First-principles data

DFT-r2SCAN gives glassy Ge–Te–Se (49 at.% Ge, 33 at.% Te and 18 at.% Se) (remark: a learned potential made the glass) a static dielectric constant of 28.302.
DFT-r2SCAN gives glassy As–Te–Se (18 at.% As, 19 at.% Te and 63 at.% Se) (remark: a learned potential made the glass) a static dielectric constant of 13.527.